| compound | space group | theory | remark | r41^ion [pm/V] |
|---|---|---|---|---|
| LiZnSb | F-43m, no. 216 | DFT-r2SCAN | signs depend on the cell's orientation | 1.34 |